Simulation summary

Calculations on hafnium niobium germanide (HfNbGe2) in Imm2 (in the unit cell of HfMoGe2) with WC yield an electronic DOS in a window of about ±0.2 eV centered on the Fermi energy of 0.873 states/eV per atom and a ⟨vF⟩ of 2.273 10⁵ m/s. With DFT-r2SCAN, we obtain for SnPO3Cl3 in P-1 a shear elastic modulus of 6 GPa and a Young's modulus of 13 GPa.